Computed values

Formula	Symmetry	Theory	Result
M'-type TaYO4	-	GGA-PBEsol	conventional cell volume (12 atoms) 145.3 Å³; volume per atom 12.11 Å³
AlB2-type HfB2	P6/mmm	revPBE+D3	unit cell volume 28.92 Å³; number of atoms in the cell 3
Sc3GaAlN5	R3m	HSE	cell volume V (hexagonal axes, 30 atoms) 388.9 Å³
PdV5	Cmmm	r²SCAN	unit cell volume 161.2 Å³; number of formula units Z 2; volume per atom 13.43 Å³
Mo5N8	P2/m	r²SCAN	unit-cell volume 265.7 Å³; number of atoms in the cell 26
Li3Np2TiS6	C2/m	r²SCAN	unit cell volume (24 atoms) 479.8 Å³
MoScN2	P6_3/mmc	r²SCAN	unit cell volume 83.52 Å³; number of atoms in the cell 8
Mn4Cu3LaO12	Im-3	r2SCAN+U	unit-cell volume (40 atoms) 392.4 Å³
GaIn2As3	Imm2	GGA-PBE	cell volume (12 atoms) 330.1 Å³; volume per atom 27.51 Å³
CrBeNaSe3	Cmcm	r²SCAN	unit-cell volume (24 atoms) 484.3 Å³
GeSn7	P-43m	optB88-vdW	cell volume 279.5 Å³; number of atoms in the cell 8
AlAu2LaGe	P4/nmm	r²SCAN	conventional cell volume (Z = 2) 207.8 Å³
NiNaO2	P2_1/c	PET-OMat-S (machine-learned potential)	unit cell volume 81.66 Å³; number of atoms in the cell 8; volume per atom 10.21 Å³
In3Ga2Sb5	C2	SevenNet-l3i5 (machine-learned potential)	cell volume (20 atoms) 674.1 Å³
Os2LiSi	Fm-3m	r²SCAN	unit-cell volume 193.4 Å³; number of atoms in the cell 16
CsGeClI2	Pmm2	GGA-PBEsol	volume of the conventional unit cell (Z = 2) 375.8 Å³